NdCuOTe in P4/nmm by DFT (r2SCAN) -> static dielectric constant 17
CaNiAl6 in P4/mmm by DFT (r2SCAN) -> mean Bader charge (Ca) 1.34 e
La₃Ir₂Zn₄ in C2/m by DFT (r2SCAN) -> unscreened plasma energy of free electrons 3.69 eV, least unscreened plasma energy over polarisations 3.14 eV, lowest plasmon 12.78 eV, plasmonic quality −ε1/ε2 at 633 nm 0.26, sunlight absorbed by an opaque piece 39 %, daylight through a 10 nm film 30 %
Sr2RhPdN in P4/mmm by DFT (r2SCAN) -> electrons per atom (filled shells, Rh 4d) 8.0, band centre from the Fermi level (filled shells, Rh 4d) -2.53 eV, electrons per atom (filled shells, Pd 4d) 9.7, band centre from the Fermi level (filled shells, Pd 4d) -1.86 eV, electrons per atom (filled shells, N 2p) 4.3, band centre from the Fermi level (filled shells, N 2p) -4.22 eV
Zr₃N₂ in R3̄c by WC -> density of states within about 0.2 eV of the Fermi level 0.442 states/eV per atom
CdGa₂SnAs₄ in I4̄2m, (101)-oriented surface, terminated by half a plane of Cd over As, from the bulk band edges by hybrid DFT (HSE06) -> surface ionization energy 5.0 eV
Ti₂Cr₄Si₅ in Ibam by DFT (r2SCAN) -> formation energy -0.5 eV/atom
La₃BiTe₂ in Immm by r²SCAN+rVV10 -> shear modulus 29.2 GPa, Young's modulus 74.9 GPa, Poisson ratio 0.28, density 7.04 g/cm³, hydrostatic bulk modulus 57.9 GPa, universal anisotropy index 3.1
RbLiCrO₄ in P6₃ by DFT (r2SCAN) -> mean Bader basin volume (Rb) 26.0 Å³, mean Bader basin volume (Li) 3.1 Å³, mean Bader basin volume (Cr) 7.2 Å³, mean Bader basin volume (O) 18.3 Å³
Fm-3m Au(111) on C2/c YNbO4(010) by r²SCAN+rVV10 -> shortest distance across 2.56 Å, interface dipole 0.569 eV
TlSrO2Br in P21/m by hybrid DFT (HSE06) -> calculated least direct gap 3.67 eV, calculated band gap with spin-orbit coupling 3.18 eV, calculated least direct gap with spin-orbit coupling 3.65 eV
PbYbBr₄ in P2/m by r²SCAN+rVV10 -> electron mass within layers 0.59 m_e, electron density of states mass 1.7 m_e, effective density of conduction states at 300 K 5.5e+19 per cm³, distance to the next conduction band 0.64 eV, hole mass within layers 35 m_e, hole density of states mass 41 m_e
ordered Hg₀.₇₅Zn₀.₂₅Se₀.₅S₀.₂₅Te₀.₂₅ in Cm by DFT (r2SCAN) (remark: doubtful: the gap is so narrow that the bands may be crossed or inverted) -> calculated band gap 0.1 eV
BaAl₂Se₄ in P4/nbm by hybrid DFT (HSE06) -> calculated least direct gap 4.07 eV, calculated band gap with spin-orbit coupling 3.74 eV, calculated least direct gap with spin-orbit coupling 3.92 eV
Ta–Hf–Al–O glass (16.7 at.% Ta, 11.8 at.% Hf, 2.5 at.% Al and 69 at.% O) by r²SCAN with HSE06's shift (remark: a learned potential made the glass) -> calculated Tauc gap 4.843 eV, refractive index at 633 nm 2.053
YBiPuO₂ in I4mm by DFT (r2SCAN) -> plasma frequency 3.66 eV, rms Fermi velocity 4.55 ×10⁵ m/s, resistivity times mean free path 24.4 ×10⁻¹⁶ Ω m², lowest plasma frequency 0.58 eV, highest plasma frequency 4.46 eV, resistivity times mean free path along best axis 16.9 ×10⁻¹⁶ Ω m²
Au₆Ag₅In in Immm, (001)-oriented surface, t_film = 12.2 Å by DFT (PBEsol) -> work function 4.7 eV
CaWN2 in P21/m, (10-1) surface by DFT (r2SCAN) -> surface energy 0.9 J/m2
Hf₂Mn₃Ir in R3̄m, collinear up-up-down state by DFT (PBEsol) -> density of states within about 0.2 eV of the Fermi level 0.992 states/eV per atom, spin polarisation near the Fermi level 1.57 %, largest spin moment on one atom 1.535 μB, energy relative to the parallel start -28.83 meV per Mn atom
β-Al₁.₂₅In₀.₂₅Ga₀.₅O₃/β-Al₀.₇₅Ga₁.₂₅O₃ heterojunction, coherently strained to (2̄01)-oriented β-Ga₂O₃ by a dielectric-dependent hybrid + spin-orbit coupling (remark: this method failed a lab check: barrier for holes) -> hole barrier from the first layer into the second -0.0222 eV
Tl₂Cr₂GeSe₆ in C2/m by r²SCAN+rVV10 -> energy above hull 36 meV/atom, cohesive energy 3.54 eV/atom, density 6.46 g/cm³, formation energy with spin-orbit coupling -0.565 eV/atom
perovskite KCuF₃ in I4/mcm by r²SCAN+U -> formation energy -2.4 eV/atom
VWMo in I4mm by DFT (r2SCAN) -> interband ε2 (3 eV) 22, interband ε2 (5 eV) 21
Hf–Ti–Al–O glass (22.9 at.% Hf, 6.2 at.% Ti, 5.1 at.% Al and 65.8 at.% O) by DFT (r2SCAN) (remark: a learned potential made the glass) -> static dielectric constant 19.189